PBE+D3 gives hexagonal ordered In0.5Ga0.5Se [P-6m2, hexagonal] a unit cell volume of 222.7 Å³, a number of atoms in the cell of 8 and a volume per atom of 27.84 Å³.

r2SCAN predicts that tetragonal LaNiAs [I41md, tetragonal] has a cell volume of 246.5 Å³ and a number of atoms in the cell of 12.

r2SCAN gives tetragonal Cd2SiO4 [I4/mmm, tetragonal] a cell volume V of 147.1 Å³ and a number of atoms in the cell of 14.

OFR2 gives tetragonal Fe5IrSi2 [P-4m2, tetragonal] a unit-cell volume of 90.56 Å³ and a number of atoms in the cell of 8.

r2SCAN gives tetragonal Mn2Fe3O2 [I4/mmm, tetragonal] a unit-cell volume of 159.0 Å³ and a number of atoms in the cell of 14.

r2SCAN+U+rVV10 gives trigonal CdFe2I6Cl2 [P-3, trigonal] a volume of the unit cell of 430.0 Å³ and a number of atoms in the cell of 11.

r2SCAN predicts that orthorhombic La6Co2Ga [Immm, orthorhombic] has a unit cell volume (Z = 4) of 1007 Å³.

r2SCAN+rVV10 gives rhombohedral GeSb2Te4 [R3m, rhombohedral] a unit cell volume (hexagonal axes) of 656.4 Å³, a number of formula units Z of 3 and a volume per atom of 31.26 Å³.